TcCdO4Cl in #12 by r²SCAN => energy spacing of the two uppermost valence bands 0.10 eV
Mg3SeS2 in #71 by r²SCAN => energy spacing of the two uppermost valence bands 0.07 eV
TmPr2K3Te6 in #12 by r2SCAN+rVV10 => energy spacing of the two uppermost valence bands 0.00 eV
InCuRb2Cl6 in #225 by r2SCAN+rVV10 => energy spacing of the two uppermost valence bands 0.00 eV
SnBa2Se2S2 in #11 by r2SCAN+rVV10 => energy spacing of the two uppermost valence bands 0.33 eV
HfHo2S5 in #62 by r²SCAN => energy spacing of the two uppermost valence bands 0.10 eV
C4H3ClO4 in #14 by r2SCAN+rVV10 => energy spacing of the two uppermost valence bands 0.00 eV
ScCsSe4 in #125 by r2SCAN+rVV10 => energy spacing of the two uppermost valence bands 0.87 eV
Re4Xe3O10F14 in #2 by r2SCAN+rVV10 => energy spacing of the two uppermost valence bands 0.37 eV
ScLuRb2S4 in #164 by r2SCAN+rVV10 => energy spacing of the two uppermost valence bands 0.00 eV
Tl5Se2I in #140 by r2SCAN+rVV10 => energy spacing of the two uppermost valence bands 0.01 eV
CsAlSnF6 in Cm by r²SCAN => energy spacing of the two uppermost valence bands 1.85 eV
CsGeH3 in Pnma by r²SCAN => energy spacing of the two uppermost valence bands 0.14 eV
InScLi2S4 in #10 by r²SCAN => energy spacing of the two uppermost valence bands 0.00 eV
Rb3HTe2O8 in #12 by r²SCAN => energy spacing of the two uppermost valence bands 0.04 eV
K5AtCl4 in R-3m by r2SCAN+rVV10 => energy spacing of the two uppermost valence bands 0.00 eV